First-principles data

| Formula | Symmetry | Case | Functional | Remark | Result |
|---|---|---|---|---|---|
| Pt-Cu-Au compound Pt₂Cu₃Au | No. 123 | - | r2SCAN | - | mean Bader effective charge Q_B of Pt -0.43 e; mean Bader effective charge Q_B of Cu 0.39 e; mean Bader effective charge Q_B of Au -0.30 e |
| orthorhombic perovskite barium metaplumbate | - | p-type carriers | r2SCAN+SOC | The undoped crystal's own electrons and holes change the coefficient by 10 μV/K or more up to 10¹⁸ per cm³ at 300 K, up to 10²⁰ at 600 K and up to 10²⁰ at 900 K, and the second set's often at heavier doping and lower temperature too. Those values, of which some even have their sign reversed, hang on the gap, and on giving electrons and holes the same relaxation time. r2SCAN usually makes a gap too narrow. HSE06 gives these bands a gap of 0.49 eV | maximum PF/τ at room temperature 27 ×10¹⁰ W/(m K² s); maximum PF/τ at 600 K 63 ×10¹⁰ W/(m K² s); maximum PF/τ at 900 K 76 ×10¹⁰ W/(m K² s) |
| La₅Ge₃F | No. 140 | - | r2SCAN | - | 5d-projected local density of states at the Fermi level per eV per lanthanum atom 1.02; 4f-projected local density of states at the Fermi level per eV per lanthanum atom 0.096; 4s-projected local density of states at the Fermi level per eV per germanium atom 0.013; 4p-projected local density of states at the Fermi level per eV per germanium atom 0.14; 2p-projected local density of states at the Fermi level per eV per fluorine atom 0.050 |
| Cd₆S₃Se₂Te | No. 156 | - | Stillinger-Weber (force field) | - | C44 30.17 GPa; Poisson's ratio (Hill) 0.255; aggregate compressional wave velocity V_P 4.261 km/s; S-wave velocity of the polycrystalline material 2.445 km/s; elastic Debye temperature θ_D 269.0 K |